Task: estimate the r²SCAN result for Y₄PTeS₂ in P2/m.
Answer: V_zz(P) -0.30 ×10²¹ V/m², quadrupole asymmetry parameter for phosphorus 0.94, V_zz(Te) 3.89 ×10²¹ V/m² and quadrupole asymmetry parameter for tellurium 0.17

Task: estimate the r²SCAN result for Nb₄GeC₂Sb in P6̄m2.
Answer: V_zz(Ge) -12.8 ×10²¹ V/m², quadrupole asymmetry parameter for germanium 0.00, Ge NQCC (absolute value) 60.6 MHz, frequency of the uppermost Ge NQR line 10.1 MHz, V_zz(C) 0.08 ×10²¹ V/m² and quadrupole asymmetry parameter for carbon 0.00

Task: estimate the r²SCAN result for Hf₄ZnC₂As in P6̄m2.
Answer: V_zz(As) -3.51 ×10²¹ V/m², quadrupole asymmetry parameter for arsenic 0.00, As NQCC (absolute value) 26.4 MHz and frequency of the uppermost As NQR line 13.2 MHz

Q: What does r²SCAN give for Rh3Si7 in Im-3m?
A: The V_zz(Rh) is -1.59 ×10²¹ V/m² and the quadrupole asymmetry parameter for rhodium is 0.00.

Q: What does r²SCAN give for CaCu₂Al₂ in I4/mmm?
A: The V_zz(Ca) is 1.48 ×10²¹ V/m², the quadrupole asymmetry parameter for calcium is 0.00, the Ca NQCC (absolute value) is 1.46 MHz, the frequency of the uppermost Ca NQR line is 0.313 MHz, the V_zz(Cu) is -0.71 ×10²¹ V/m² and the quadrupole asymmetry parameter for copper is 0.00.

Q: What does r²SCAN give for NaLaCr₂O₈ in I4̄m2?
A: The V_zz(Na) is 0.32 ×10²¹ V/m², the quadrupole asymmetry parameter for sodium is 0.00, the Na NQCC (absolute value) is 0.796 MHz, the frequency of the uppermost Na NQR line is 0.398 MHz, the V_zz(La) is 0.89 ×10²¹ V/m² and the quadrupole asymmetry parameter for lanthanum is 0.00.

Q: What does r²SCAN give for YRu₂AlC in Cmcm?
A: The V_zz(Al) is 1.85 ×10²¹ V/m², the quadrupole asymmetry parameter for aluminum is 0.32, the Al NQCC (absolute value) is 6.55 MHz, the frequency of the uppermost Al NQR line is 1.93 MHz, the V_zz(C) is -3.14 ×10²¹ V/m² and the quadrupole asymmetry parameter for carbon is 0.20.

Task: estimate the r²SCAN result for Be₂GeSiN₄ in I4̄.
Answer: V_zz(Ge) -1.23 ×10²¹ V/m², quadrupole asymmetry parameter for germanium 0.00, Ge NQCC (absolute value) 5.82 MHz, frequency of the uppermost Ge NQR line 0.969 MHz, V_zz(Si) -0.016 ×10²¹ V/m² and quadrupole asymmetry parameter for silicon 0.00

Q: What does r2SCAN+rVV10 give for Nb₃WSe₈ in Cm?
A: The V_zz(W) is -17.6 ×10²¹ V/m² and the quadrupole asymmetry parameter for tungsten is 0.24.

Q: What does r2SCAN+rVV10 give for La₄GeBi₂Se in P2/m?
A: The V_zz(Ge) is -0.97 ×10²¹ V/m², the quadrupole asymmetry parameter for germanium is 0.45, the Ge NQCC (absolute value) is 4.58 MHz, the frequency of the uppermost Ge NQR line is 0.751 MHz, the V_zz(Se) is 2.11 ×10²¹ V/m² and the quadrupole asymmetry parameter for selenium is 0.85.

Q: What does r²SCAN give for TiRhAuZn in P4mm?
A: The V_zz(Ti) is 0.68 ×10²¹ V/m², the quadrupole asymmetry parameter for titanium is 0.00, the Ti NQCC (absolute value) is 4.09 MHz, the frequency of the uppermost Ti NQR line is 0.876 MHz and the quadrupole asymmetry parameter for rhodium is 0.00.

Task: estimate the r²SCAN result for SmAgS₂ in P4₃2₁2.
Answer: V_zz(Ag) -13.1 ×10²¹ V/m² and quadrupole asymmetry parameter for silver 0.77